Computed values

| Formula | Symmetry | Method | Result |
|---|---|---|---|
| Ca₄N₂HCl | R3̄m | PET-MAD-S 1.6 (machine-learned potential) | unit-cell volume (hexagonal axes) 419.2 Å³; number of formula units Z 3 |
| Ge6SiC | Cm | GGA-PBEsol | unit-cell volume (16 atoms) 306.1 Å³; volume per atom 19.13 Å³ |
| LiNbO3-type FeTiO₃ | - | GGA-PBE | unit-cell volume (hexagonal axes) 313.1 Å³; number of atoms in the cell 30; volume per atom 10.44 Å³ |
| CdHgS₂ | Cm | BEEF-vdW | unit-cell volume 435.7 Å³; number of atoms in the cell 16 |
| HfAl₂MgN₄ | P2/m | MS0 | unit-cell volume 76.61 Å³; number of formula units Z 1 |
| MgScTi4Ni6 | I4/mmm | r²SCAN | unit-cell volume (Z = 2) 336.2 Å³; volume per atom 14.01 Å³ |
| Ag₂Zn₄La | I4/mmm | PET-OMAD-S (machine-learned potential) | unit-cell volume (14 atoms) 245.0 Å³; volume per atom 17.50 Å³ |
| Y5GaN6 | P-6m2 | GGA-PBEsol | unit-cell volume 191.8 Å³; number of formula units Z 1 |
| silver indium ditelluride | R3m | HSE03 | unit-cell volume (hexagonal axes) 414.5 Å³; number of formula units Z 3 |
| elemental gallium | I4̄3d | GGA-PBE | unit-cell volume (12 atoms) 227.2 Å³ |
| Zn₄SSe₂Te | P4̄m2 | r²SCAN | unit-cell volume 186.1 Å³; number of atoms in the cell 8 |
| Al₂AuTc | P4/mmm | r²SCAN | unit-cell volume (Z = 1) 58.12 Å³ |
| SnNi₄Zr | F4̄3m | r²SCAN | unit-cell volume (Z = 4) 324.2 Å³; volume per atom 13.51 Å³ |
| CsGeBr3 | I4/mcm | PET-OMAD-S (machine-learned potential) | unit-cell volume 653.6 Å³; number of formula units Z 4; volume per atom 32.68 Å³ |
| wurtzite manganous oxide | - | PBE0 | unit-cell volume (4 atoms) 52.76 Å³ |
| ZrHfWO₆ | P312 | HISS | unit-cell volume (Z = 1) 105.2 Å³ |